Calculated properties

At the r²SCAN+rVV10 level, K₃Ba₂US₆ (No. 12) shows a mean on site force constant (K) of 34 N/m, a mean on site force constant (Ba) of 85 N/m, a mean on site force constant (U) of 256 N/m and a mean on site force constant (S) of 81 N/m.
At the r²SCAN+rVV10 level, C₁₄H₈Se₂ (No. 14) (biaxial ε∥ = +2%, (100) plane) shows an electron effective mass of 2.23 m_e.